crystal  symmetry  method  result
Sn2BiAgSe4  C2/m  r2SCAN+rVV10  cell volume (Z = 2) 412.0 Å³; volume per atom 25.75 Å³
Ni3PdCo4  C2/m  DFT-PBEsol  unit cell volume (Z = 2) 176.1 Å³; volume per atom 11.01 Å³
YPbRbCl6  P-31c  r2SCAN+rVV10  unit cell volume 605.3 Å³; number of formula units Z 2
LiBaBiCl6  P312  DFT-PBEsol  unit cell volume 262.2 Å³; number of formula units Z 1
SrSiF  R-3m  DFT-r2SCAN  unit cell volume (hexagonal axes) 361.3 Å³; number of atoms in the cell 18
Zn8Hg  I4/mmm  DFT-PBEsol  volume of the conventional unit cell 271.7 Å³; number of atoms in the cell 18
AlRu3Ni4  Pmmm  MACE-MPA-0 (machine-learned potential)  volume of the unit cell 99.16 Å³; number of atoms in the cell 8
wurtzite MgSe  -  r2SCAN+rVV10  unit-cell volume 103.9 Å³; number of atoms in the cell 4
InAl5N6  P3m1  PET-OMat-S (machine-learned potential)  unit cell volume (12 atoms) 137.6 Å³
Ca2NaSbO  P4/mmm  mBEEF  unit cell volume (5 atoms) 108.5 Å³; volume per atom 21.70 Å³
Sr2TeBr2  R-3m  r2SCAN+D3(BJ)  unit-cell volume (hexagonal axes) 554.4 Å³; number of formula units Z 3
VCsOF4  Pnma  DFT-r2SCAN  volume of the conventional unit cell (Z = 4) 488.3 Å³
Co3GeAs2  P-62m  DFT-r2SCAN  volume of the unit cell 83.40 Å³; number of atoms in the cell 6; volume per atom 13.90 Å³
K4OBrI  I4mm  DFT-r2SCAN  conventional cell volume (Z = 2) 462.4 Å³; volume per atom 33.03 Å³
HfZrLiZn  P4mm  DFT-PBEsol  unit cell volume 70.44 Å³; number of atoms in the cell 4
CaGe2Zn2  I4/mmm  vdW-DF2  unit cell volume 222.3 Å³; number of atoms in the cell 10
La2PtSi3  Imm2  DFT-PBEsol  volume of the unit cell 253.9 Å³; number of atoms in the cell 12
InSc2Se  R3m  MS1  unit cell volume (hexagonal axes, Z = 3) 272.9 Å³
Ga2PdV  P4/mmm  DFT (LDA)  unit-cell volume (4 atoms) 54.27 Å³
BiAu5Ba2Sb2  P-4m2  DFT-r2SCAN  unit-cell volume 280.0 Å³; number of atoms in the cell 10
Mo2PbSrO8  I-4  DFT-r2SCAN  volume of the unit cell 355.8 Å³; number of formula units Z 2
ZnSiN2  I-42d  WC  cell volume 164.7 Å³; number of formula units Z 4
MoNb10  C2/m  DFT-PBEsol  unit cell volume (22 atoms) 380.0 Å³
Sr3Hf3O12B2  P-62m  DFT-r2SCAN  conventional cell volume (20 atoms) 270.6 Å³
CaBiF6  R-3  DFT-r2SCAN  cell volume (hexagonal axes) 424.6 Å³; number of formula units Z 3
Mo2BaKO6  F-43m  r2SCAN+U  unit cell volume 522.4 Å³; number of atoms in the cell 40
Ga2CoFeRe2Mo2  P-4m2  DFT-PBEsol  unit-cell volume (Z = 1) 108.2 Å³
HfSn2S4Se2  Cm  rev-vdW-DF2  conventional cell volume 436.1 Å³; number of formula units Z 2
W2STe3  Pm  rev-vdW-DF2  unit-cell volume 297.0 Å³; number of atoms in the cell 12; volume per atom 24.75 Å³
AlMgTbLa  F-43m  DFT-r2SCAN  unit cell volume 433.1 Å³; number of formula units Z 4
BiIn5Cu2Ni2  P3m1  DFT-r2SCAN  volume of the conventional unit cell (Z = 1) 192.3 Å³
TlAg2Zn2As3O12  I4_1/acd  DFT-r2SCAN  volume of the conventional unit cell 1930 Å³; number of formula units Z 8